Calculated properties

According to DFT-r2SCAN, LaHgSbS in R-3m (-1.2% biaxial strain in the (0001) plane) has a strain normal to the (0001) plane of 0.789 %.